Simulation summary

1. lanthanum vanadium nitride LaVN$_3$ (P1): r2SCAN unit cell volume 128.8 Å³, number of atoms in the cell 10
2. barium lanthanum tantalum oxide Ba$_2$LaTaO$_6$ (Fm$\bar{3}$m): PBE unit cell volume 672.1 Å³, number of atoms in the cell 40, volume per atom 16.80 Å³
3. gallium aluminum antimonide GaAlSb$_2$ (P3m1): SCAN unit cell volume 116.1 Å³, number of formula units Z 1
4. hafnium vanadium niobium nitride HfVNb$_2$N$_4$ (P$\bar{6}$m2): r2SCAN unit cell volume (Z = 1) 83.00 Å³
5. GeSi$_9$ (I$\bar{4}$): LDA unit cell volume (20 atoms) 395.2 Å³
6. Zr$_3$PdPt$_2$Zn$_3$In$_3$ (Imm2): PET-OMAD-S (machine-learned potential) unit cell volume (Z = 2) 420.4 Å³, volume per atom 17.52 Å³
7. gallium tin vanadium oxide GaSnVO$_5$ (P$\bar{1}$): r2SCAN+U unit cell volume 207.5 Å³, number of formula units Z 2
8. HfP2S6 (Fdd2): r2SCAN unit cell volume (Z = 8) 1973 Å³, volume per atom 27.41 Å³
9. magnesium mercury telluride MgHgTe$_2$ (P3m1): PET-OMAD-S (machine-learned potential) unit cell volume (4 atoms) 135.9 Å³, volume per atom 33.98 Å³
10. Sn$_3$GeTe$_4$ (Pm$\bar{3}$m): LDA unit cell volume 232.7 Å³, number of formula units Z 1, volume per atom 29.09 Å³
11. rubidium beryllium antimonide RbBeSb (P6$_3$/mmc): r2SCAN+D4 unit cell volume (Z = 2) 178.0 Å³
12. strontium magnesium iron oxide Sr$_2$MgFeO$_6$ (Fm$\bar{3}$m): r2SCAN+U unit cell volume 463.2 Å³, number of atoms in the cell 40, volume per atom 11.58 Å³
13. calcium zinc vanadium oxide CaZnV$_2$O$_7$ (C2): PET-OMAD-S (machine-learned potential) unit cell volume 287.7 Å³, number of atoms in the cell 22
14. Y-Ru-Pd compound YRuPd (Imma): r2SCAN unit cell volume (12 atoms) 218.0 Å³
15. K$_2$PrSbS$_4$ (Cm): r2SCAN+rVV10 unit cell volume 433.3 Å³, number of formula units Z 2
16. beta-boron trioxide (Cmc2$_1$): r2SCAN+U unit cell volume (20 atoms) 149.0 Å³